DFT results

Task: estimate the r²SCAN+rVV10 result for CdCsI4Rb (space group P2_1/m).
Answer: mean Bader charge (Cs) 0.84 e, mean Bader charge (Rb) 0.84 e, mean Bader charge (Cd) 0.78 e and mean Bader charge (I) -0.62 e

Q: What does r²SCAN give for Cu4MnS4 (space group I-42m)?
A: The mean Bader charge (Cu) is 0.57 e, the mean Bader charge (Mn) is 1.10 e and the mean Bader charge (S) is -0.85 e.

Task: estimate the r²SCAN result for delafossite LaCuO2 (space group R-3m).
Answer: mean Bader charge (La) 2.14 e, mean Bader charge (Cu) 0.51 e and mean Bader charge (O) -1.33 e

Task: estimate the r²SCAN+rVV10 result for Br6KScSn (space group P-31c).
Answer: mean Bader charge (K) 0.86 e, mean Bader charge (Sc) 1.92 e, mean Bader charge (Sn) 1.23 e and mean Bader charge (Br) -0.67 e

Q: What does r²SCAN give for Pd4SnY (space group Pbam)?
A: The mean Bader charge (Y) is 1.82 e, the mean Bader charge (Pd) is -0.58 e and the mean Bader charge (Sn) is 0.50 e.

Task: estimate the r²SCAN+rVV10 result for STeTi (space group P2_1/m).
Answer: mean Bader charge (Ti) 1.66 e, mean Bader charge (Te) -0.65 e and mean Bader charge (S) -1.01 e

Task: estimate the r²SCAN result for As2Co3Sc (space group C2/m).
Answer: mean Bader charge (Sc) 1.62 e, mean Bader charge (Co) -0.07 e and mean Bader charge (As) -0.70 e

Q: What does r²SCAN give for CaPtInSn (space group Cmc21)?
A: The mean Bader charge (Ca) is 1.39 e, the mean Bader charge (Pt) is -1.56 e, the mean Bader charge (In) is 0.17 e and the mean Bader charge (Sn) is 0.00 e.

Task: estimate the r²SCAN result for InPd4SnSr2 (space group P-3m1).
Answer: mean Bader charge (Sr) 1.42 e, mean Bader charge (Pd) -0.80 e, mean Bader charge (In) 0.25 e and mean Bader charge (Sn) 0.12 e

Q: What does r²SCAN+U give for O13Ti8 (space group R-3)?
A: The mean Bader charge (Ti) is 2.13 e and the mean Bader charge (O) is -1.31 e.

Task: estimate the r²SCAN result for Al6CuRu5 (space group Immm).
Answer: mean Bader charge (Ru) -2.30 e, mean Bader charge (Cu) -0.60 e and mean Bader charge (Al) 2.01 e

Q: What does r²SCAN give for CuHfPtRu (space group Pmmm)?
A: The mean Bader charge (Hf) is 1.75 e, the mean Bader charge (Ru) is -0.57 e, the mean Bader charge (Pt) is -1.15 e and the mean Bader charge (Cu) is -0.03 e.